{"formula": "Co2TaB2", "sg": "I4/mmm, #139", "xc": "r2SCAN, harmonic, at constant volume", "Cv (r2SCAN, harmonic, T = 298 K) [J/(mol K)]": 95.0}
{"formula": "PbPt4Rh3O8", "sg": "R-3m", "xc": "r2SCAN, harmonic, at constant volume", "Cv (r2SCAN, harmonic, T = 298 K) [J/(mol K)]": 306}
{"formula": "hafnium mononitride (HfN)", "sg": "P63/mmc, #194", "xc": "r2SCAN, harmonic, at constant volume", "Cv (r2SCAN, harmonic, T = 298 K) [J/(mol K)]": 38.8, "expt.": "HfN (Fm-3m): heat capacity = 40.4 J/(mol K)"}
{"formula": "Al8IrRh7", "sg": "P4/mmm, #123", "xc": "r2SCAN, harmonic, at constant volume", "Cv (r2SCAN, harmonic, T = 298 K) [J/(mol K)]": 354}
{"formula": "TaO(AsO4)", "sg": "C2", "xc": "r2SCAN, harmonic, at constant volume", "Cv (r2SCAN, harmonic, T = 298 K) [J/(mol K)]": 125.3}
{"formula": "Pt2NiHf3", "sg": "Cmcm, #63", "xc": "r2SCAN, harmonic, at constant volume", "Cv (r2SCAN, harmonic, T = 298 K) [J/(mol K)]": 145.2}
{"formula": "BiAgF4", "sg": "P4/mmm, #123", "xc": "r2SCAN, harmonic, at constant volume", "Cv (r2SCAN, harmonic, T = 298 K) [J/(mol K)]": 138.6}
{"formula": "BiAl(BO3)2", "sg": "R-3", "xc": "r2SCAN, harmonic, at constant volume", "Cv (r2SCAN, harmonic, T = 298 K) [J/(mol K)]": 155}